| Compound | Theory | Theoretical Vickers hardness (H_v, empirical model) [GPa] | Speed of sound (longitudinal, polycrystalline) [km s⁻¹] | Transverse sound velocity v_t of the polycrystalline aggregate [km s⁻¹] | Debye temperature Θ_D from the average sound velocity [K] | experiment |
|---|---|---|---|---|---|---|
| zinc-blende InN | GFN1-xTB (tight binding) | 4.651 | 4.393 | 2.239 | 288.2 | InN (P63mc): Vickers hardness = 11.2 GPa, Debye temperature = 660 K (298 K) |
| c-BN | PET-OMAD-S (machine-learned potential) | 50.93 | 15.20 | 9.789 | 1775 | Knoop hardness = 45 GPa (cubic), longitudinal speed of sound = 16000 m/s (zinc blende, orientational average, inelastic X-ray scattering), transverse speed of sound = 10780 m/s (zinc blende, average calculated from measured elastic moduli), Debye temperature = 1730 K (cubic, zinc blende) |